BaMg6In2 (#123)
functional: r²SCAN
Mg–In nearest-neighbor distance: 2.92 Å
d_NN(Mg–Mg): 3.14 Å
Ba–In nearest-neighbor distance: 3.74 Å

Li13P4N10Br3 (#225)
functional: r²SCAN
P–N nearest-neighbor distance: 1.57 Å
Li–N nearest-neighbor distance: 2.09 Å
Li–Br nearest-neighbor distance: 2.43 Å

Ca2MgNi2 (C2/c)
functional: r²SCAN
d_NN(Ni–Ni): 2.31 Å
Mg–Ni nearest-neighbor distance: 2.63 Å
Ca–Ni nearest-neighbor distance: 2.97 Å

MnFeRuAl (F-43m)
functional: r²SCAN
Fe–Al nearest-neighbor distance: 2.56 Å
Mn–Fe nearest-neighbor distance: 2.56 Å
Ru–Al nearest-neighbor distance: 2.56 Å

La2Pd4GaSi3 (P-4m2)
functional: r²SCAN
Pd–Si nearest-neighbor distance: 2.46 Å
Pd–Ga nearest-neighbor distance: 2.52 Å
La–Pd nearest-neighbor distance: 3.27 Å

KNa2CuF6 (#14)
functional: r²SCAN
Cu–F nearest-neighbor distance: 1.87 Å
Na–F nearest-neighbor distance: 2.25 Å
K–F nearest-neighbor distance: 2.43 Å

C4H8Br4Si (P-421c)
functional: r2SCAN+rVV10
C–H nearest-neighbor distance: 1.09 Å
Si–C nearest-neighbor distance: 1.87 Å
C–Br nearest-neighbor distance: 1.97 Å

yttrium tantalate (#14)
functional: r²SCAN
Ta–O nearest-neighbor distance: 1.91 Å
Y–O nearest-neighbor distance: 2.22 Å

Ta2CTeSe (#156)
functional: r2SCAN+rVV10
Ta–C nearest-neighbor distance: 2.23 Å
Ta–Se nearest-neighbor distance: 2.61 Å
Ta–Te nearest-neighbor distance: 2.82 Å

Ca6Cu2Zn (#71)
functional: r²SCAN
d_NN(Cu–Cu): 2.43 Å
Ca–Cu nearest-neighbor distance: 2.98 Å
Ca–Zn nearest-neighbor distance: 3.20 Å

Mn5Ru (#65)
functional: r²SCAN
d_NN(Mn–Mn): 2.65 Å
Mn–Ru nearest-neighbor distance: 2.65 Å

KBiCdCl6 (#163)
functional: r2SCAN+rVV10
Cd–Cl nearest-neighbor distance: 2.63 Å
Bi–Cl nearest-neighbor distance: 2.72 Å
K–Cl nearest-neighbor distance: 3.09 Å

MgCoMn3O8 (#166)
functional: r2SCAN+U
Mn–O nearest-neighbor distance: 1.90 Å
Co–O nearest-neighbor distance: 2.08 Å
Mg–O nearest-neighbor distance: 2.10 Å

IrGeAs (P21/c)
functional: r²SCAN
Ir–Ge nearest-neighbor distance: 2.46 Å
Ge–As nearest-neighbor distance: 2.49 Å

Ag3IrBr7 (#8)
functional: r2SCAN+rVV10
Ir–Br nearest-neighbor distance: 2.47 Å
Ag–Br nearest-neighbor distance: 2.60 Å

NaAgCaCl4 (Imma)
functional: r2SCAN+rVV10
Ag–Cl nearest-neighbor distance: 2.54 Å
Ca–Cl nearest-neighbor distance: 2.70 Å
Na–Cl nearest-neighbor distance: 2.73 Å

Sr2LaNp3N8 (#8)
functional: r²SCAN
Np–N nearest-neighbor distance: 2.07 Å
La–N nearest-neighbor distance: 2.34 Å
Sr–N nearest-neighbor distance: 2.50 Å

Pb2TeO5 (#15)
functional: r²SCAN
Te–O nearest-neighbor distance: 1.90 Å
Pb–O nearest-neighbor distance: 2.38 Å

cesium hexabromoniobate(V) (#15)
functional: r2SCAN+rVV10
Nb–Br nearest-neighbor distance: 2.52 Å
Cs–Br nearest-neighbor distance: 3.72 Å

CsB3O5 (P212121)
functional: r²SCAN
B–O nearest-neighbor distance: 1.35 Å
Cs–O nearest-neighbor distance: 3.03 Å

La2MgCu2 (#127)
functional: r²SCAN
d_NN(Cu–Cu): 2.67 Å
La–Cu nearest-neighbor distance: 3.05 Å
Mg–Cu nearest-neighbor distance: 3.19 Å

CeFeH5 (Immm)
functional: r²SCAN
Fe–H nearest-neighbor distance: 1.58 Å
Ce–H nearest-neighbor distance: 2.39 Å

TlScSn2Br8 (#2)
functional: r2SCAN+rVV10
Sc–Br nearest-neighbor distance: 2.62 Å
Sn–Br nearest-neighbor distance: 2.73 Å
Tl–Br nearest-neighbor distance: 3.22 Å

K3DySc2Te6 (#12)
functional: r2SCAN+rVV10
Sc–Te nearest-neighbor distance: 2.96 Å
Dy–Te nearest-neighbor distance: 3.06 Å
K–Te nearest-neighbor distance: 3.41 Å

CaZn2In (#225)
functional: r²SCAN
Ca–Zn nearest-neighbor distance: 2.97 Å
Zn–In nearest-neighbor distance: 2.97 Å

K3NbF8 (P63mc)
functional: r²SCAN
Nb–F nearest-neighbor distance: 1.95 Å
K–F nearest-neighbor distance: 2.63 Å

Ga3Sn (#225)
functional: r²SCAN
d_NN(Ga–Ga): 3.00 Å
Ga–Sn nearest-neighbor distance: 3.00 Å

Sc3Fe2Si3 (#63)
functional: r²SCAN
Fe–Si nearest-neighbor distance: 2.29 Å
Sc–Si nearest-neighbor distance: 2.74 Å

YFeIrGe2 (#119)
functional: r²SCAN
Fe–Ge nearest-neighbor distance: 2.44 Å
Ir–Ge nearest-neighbor distance: 2.44 Å
Y–Ge nearest-neighbor distance: 3.12 Å

Y2CoSi2 (#12)
functional: r²SCAN
Co–Si nearest-neighbor distance: 2.33 Å
Y–Si nearest-neighbor distance: 2.88 Å

Hf3CoNi2 (#123)
functional: r²SCAN
Hf–Ni nearest-neighbor distance: 2.73 Å
Hf–Co nearest-neighbor distance: 2.74 Å

MgMn4O8 (#7)
functional: r2SCAN+U
Mn–O nearest-neighbor distance: 1.84 Å
Mg–O nearest-neighbor distance: 1.97 Å